{"compound": "monoclinic Cr2CoBaO8", "space_group": "C2/m, monoclinic", "method": "r2SCAN+U", "electron effective mass along [010] [mₑ]": 1.2, "electron mass 3° off the a-axis [mₑ]": 2.0, "me* (3° from c*) [mₑ]": 4.3}
{"compound": "K2MnCl5", "space_group": "I4mm", "method": "r2SCAN+U+rVV10", "me* in the ab plane [mₑ]": 2.6}
{"compound": "monoclinic RbAsF4", "space_group": "P21, monoclinic", "method": "r2SCAN meta-GGA", "electron effective mass along [010] [mₑ]": 0.67, "electron mass 6° off the a-axis [mₑ]": 7.7, "me* (6° from c*) [mₑ]": 12}
{"compound": "monoclinic CuNa2F4", "space_group": "P21/c, monoclinic", "method": "r2SCAN meta-GGA", "conduction-band effective mass at 17° from [101] [mₑ]": 5.7, "electron effective mass along [010] [mₑ]": 6.7}